We ran r2SCAN+rVV10 on La4IrPTe2 (P2/m) and found that its energy above the hull (EAH) is 35 meV/atom, its cohesive energy of the solid is 5.71 eV/atom, its density of states at the Fermi energy is 0.74 per eV per atom, its γ_band is 13.92 mJ/(mol K²), its theoretical density is 7.02 g cm⁻³ and its ΔEf with SOC is -1.568 eV/atom.

We ran r²SCAN on strontium rhodium aluminum silicide (SrRhAl4Si2) (P4/mmm) and found that its energy above the hull (EAH) is 0.0 meV/atom, its cohesive energy of the solid is 4.45 eV/atom, its density of states at the Fermi energy is 0.20 per eV per atom, its γ_band is 3.68 mJ/(mol K²) and its theoretical density is 4.01 g cm⁻³.

When a-Te66Ag25Ge9 is calculated with r2SCAN+rVV10 (remark: a learned potential made the glass), the S_vib(300 K) is 6.04 k_B per atom and the phonon zero-point energy is 17.1 meV/atom.

When AlMgPO (Pnma) is calculated with PET-MAD, harmonic, on a structure that the potential relaxed and DFT didn't, the upper-to-lower edge frequency ratio of the lowest phonon band gap (machine-learning potential, 1 if no gap) is 1.02, the ZPE (MLIP) is 61.4 meV/atom and the vibrational contribution to the entropy at T = 298 K (ML potential) is 80.4 J/(mol K).

When the (110) facet of Ti3VCo4 intermetallic (P4/mmm) (4.1 Å slab) is calculated with PBEsol+DMFT, the coefficient of the T-linear term in the electronic heat capacity is 23.672 mJ/(mol K²).

We ran r²SCAN on Ba6IrPt2Au intermetallic (R3) and found that its energy above the hull (EAH) is 83 meV/atom, its cohesive energy of the solid is 3.99 eV/atom, its density of states at the Fermi energy is 0.55 per eV per atom, its γ_band is 13.0 mJ/(mol K²), its theoretical density is 6.75 g cm⁻³ and its ΔEf with SOC is -0.520 eV/atom.

When tantalum telluride (Ta5Te8) (C2/m) is calculated with r2SCAN+rVV10, the energy above the hull (EAH) is 52 meV/atom, the cohesive energy of the solid is 5.12 eV/atom, the density of states at the Fermi energy is 0.38 per eV per atom, the γ_band is 11.6 mJ/(mol K²), the theoretical density is 9.62 g cm⁻³ and the ΔEf with SOC is -0.363 eV/atom.

We ran PBEsol+DMFT on lead ruthenium oxide (PbRuO3) (P63/mmc) and found that its coefficient of the T-linear term in the electronic heat capacity is 15.100 mJ/(mol K²).